DFT results

* indium antimonate [Cmmm, no. 65]: r2SCAN meta-GGA magnetic moment per formula unit 0.00 μB
* SrFe2Se6 [P-31m]: DFT (PBEsol) (remark: another spin order may be lower) magnetic moment per formula unit 1.68 μB
* MgMnVTe₃ [Pmmn, no. 59]: r2SCAN meta-GGA magnetic moment per formula unit 0.00 μB
* TiNb₄S₈ [P6₃/mmc, no. 194]: r2SCAN+rVV10 magnetic moment per formula unit 0.11 μB
* Ti₂MnIr [Pm, no. 6]: r2SCAN meta-GGA magnetic moment per formula unit 2.3 μB
* Li2Ta2Se3S [P3m1]: r2SCAN meta-GGA magnetic moment per formula unit 0.00 μB
* YIn₃Se₆ [R3, no. 146]: r2SCAN+rVV10 magnetic moment per formula unit 0.00 μB
* nickel monosilicide [Cmcm, no. 63]: r2SCAN meta-GGA magnetic moment per formula unit 0.00 μB
* LiBe7Sn8As16 [I-4]: r2SCANh magnetic moment per formula unit 0.00 μB
* Fe₇Co [Fm3̄m, no. 225]: PBEsol+SOC (remark: another spin order may be lower) magnetic moment per formula unit 19.77 μB
* Cr₄O₅ [Cmcm, no. 63]: DFT (PBEsol) (remark: another spin order may be lower) magnetic moment per formula unit 13.44 μB
* Sr₂GeB₂O₇ [P4̄2₁m, no. 113]: r2SCAN meta-GGA magnetic moment per formula unit 0.00 μB